At the DFT (r2SCAN) level, AlCoMn2 (F-43m, no. 216) shows a total magnetic moment per formula unit of 1.98 Bohr magnetons.

According to r2SCAN+rVV10, Ta4Ag2O11 (R-3c, no. 167) has a total magnetization of 0.00 μB per formula unit.

According to r2SCAN+rVV10, Ir4K3P4 (I4/mmm, no. 139) has a net moment per formula unit of 0.00 μB.

At the hybrid DFT (HSE06) level, TiPbO3 (R3m, no. 160) shows a magnetic moment of 0.00 μB per formula unit.

At the DFT (r2SCAN) level, FeTaAs (F-43m, no. 216) shows a net moment per formula unit of 0.00 μB.

At the DFT (r2SCAN) level, MnNaCl3 (R-3, no. 148) (remark: other calculations of this phase find no net moment) shows a magnetic moment per formula unit of 5.0 μB.

According to DFT (r2SCAN), Nb8BiGd7O32 (C2, no. 5) (remark: the magnetic order is undecided) has a total spin moment of 7.00 μB/formula unit.

At the DFT (r2SCAN) level, Ir8In7Rb15O30 (C2/m, no. 12) shows a magnetic moment per formula unit of 0.00 μB.

According to DFT (r2SCAN), TiAlLa3S7 (P6_3, no. 173) has a total magnetic moment of 2.00 μB/formula unit.

At the DFT (r2SCAN) level, AgInZrSe2S2 (Imma) shows a net moment per formula unit of 0.00 μB.

At the rMS-RPBEl level, Fe2CaBa3O9 (P-3m1, no. 164) shows a total magnetization of 0.00 μB per formula unit.

At the PBEsol+SOC level, Al2FeY (Cmcm, no. 63) shows a magnetic moment per formula unit of 1.54 μB.

At the optB86b-vdW level, TiPa2 (P-3m1, no. 164) shows a magnetic moment of 0.00 μB per formula unit.

At the DFT (r2SCAN) level, FeHgCsF6 (Imma, no. 74) shows a total magnetic moment of 0.00 μB/formula unit.

According to DFT (r2SCAN), IrMgSb (F-43m, no. 216) has a net magnetic moment of 0.00 μB per formula unit.

According to AM05+SOC, AlNiCrTi (F-43m, no. 216) (remark: another spin order may be lower) has a total magnetic moment of 1.58 μB per formula unit.

According to DFT (r2SCAN), LiHf(CN2)N (R-3m) has a total magnetic moment per formula unit of 0.00 Bohr magnetons.

According to DFT (r2SCAN), SiO2N (R-3, no. 148) has a magnetic moment per formula unit of 0.00 μB.

According to r2SCAN+U, Mn2La2Sr5O10 (R-3m, no. 166) has a magnetic moment of 0.00 μB/formula unit.

According to BLYP, Pd7Co (Fm-3m, no. 225) (remark: doubtful) has a net moment per formula unit of 3.77 μB.

According to r2SCAN+rVV10, Te2O3F2 (P-1, no. 2) has a magnetic moment of 0.00 μB per formula unit.

At the DFT (r2SCAN) level, Al4OsMo2B2 (Cmmm, no. 65) shows a magnetic moment of 0.00 μB per formula unit.

According to DFT (r2SCAN), Fe4ScGe2 (P4_2/mnm, no. 136) has a net moment per formula unit of 0.00 μB.

According to r2SCAN+rVV10, SnTi2O5 (C2/c, no. 15) has a magnetic moment per formula unit of 0.00 μB.

At the DFT (r2SCAN) level, NiPtFeCo (P4mm, no. 99) (remark: another spin order may be lower) shows a total magnetization of 6.23 μB per formula unit.

According to vdW-DF-C09, Cu4Ti3Mg (R-3m, no. 166) (remark: another spin order may be lower) has a total magnetic moment per formula unit of 1.86 μB.

According to hybrid DFT (HSE06), Ti2CaO4 (Cmcm, no. 63) has a magnetic moment per formula unit of 0.00 μB.

At the DFT (PBEsol) level, PaSnGe (Cmcm) shows a magnetic moment of 0.00 μB per formula unit.

According to r2SCANh, In2CdCu2Se5 (Cm, no. 8) has a magnetic moment of 0.00 μB/formula unit.

At the optB86b-vdW level, SbSI (C2/m, no. 12) shows a total magnetic moment per formula unit of 0.00 μB.

According to B3LYP, Ca3TbAlTi3O12 (Pc) (remark: 4f moments left out) has a total magnetic moment per formula unit of 0.00 μB.

According to DFT (r2SCAN), PaGaO4 (P2/c, no. 13) has a magnetic moment per formula unit of 0.00 μB.